First-principles data

Compound, Symmetry, System, Functional, Result
Sc2FeIn8, #123, -, r2SCAN+SOC, MCA constant -0.52 MJ/m³; magnetic anisotropy energy (MAE) -0.78 meV per magnetic atom
Li2BeI4, #62, -, HSE06, theoretical Eg^dir 5.05 eV; theoretical band gap with SOC 4.68 eV
BeGeP2, I-42d, O on P's site, r2SCAN with HSE06 band edges, luminescence band width at 300 K for capture of a hole by the defect with charge -1 0.34 eV
Ni5(PO4)2(P2O7)2, P21/c, -, r2SCAN+U, NN P–O separation 1.49 Å; NN Ni–O separation 1.90 Å